First-principles data

Within MACE-MPA-0+D3(BJ) (machine-learned potential), ordered In0.6Ga0.2Al0.2As0.4Sb0.6 in Cm is found to have a Hill shear modulus of 21.24 GPa, a VRH Young's modulus of 56.09 GPa, a highest phonon frequency at q = 0 for the cell used in the calculation of 310.4 cm⁻¹, a ΔH_mix relative to Ga4AlAs2Sb3 (Cm) and In4AlAs2Sb3 (Cm) of 2.510 meV per atom, a ν_H of 0.320 and a Vickers hardness (empirical model) of 3.208 GPa.

The (110) facet of chalcopyrite AgAlSe2 (Se termination above AgAl, from the bulk band edges) was studied in HSE06 hybrid DFT, where its conduction band minimum below the vacuum level equals 4.07 eV.

Ba2PaZrO6 in P4/mmm was studied in HSE06 hybrid DFT, where its calculated bandgap energy equals 0.00 eV.

amorphous Si66C26H8 (density 2.214 g/cm³) was studied in r2SCAN with HSE06's shift (remark: a learned potential made the glass; this method failed a lab check: refractive index), where its n (λ = 633 nm) equals 3.516.

Within r2SCAN+rVV10, ilmenite-type TlSbO3 is found to have a shear modulus of elasticity of 26 GPa and a Young's modulus of elasticity of 65 GPa.

Within r2SCAN meta-GGA, Ni15ZnSn4 in P4/mmm is found to have a calculated electronic band gap E_g with SOC included of 0.00 eV.

Within r2SCAN meta-GGA, La2HfVN5 in Cmc21 is found to have an enthalpy of formation of -1.60 eV atom⁻¹.

Cd2Mg5S7 in R3m was studied in r2SCAN meta-GGA, where its calculated minimum direct band gap equals 2.728 eV.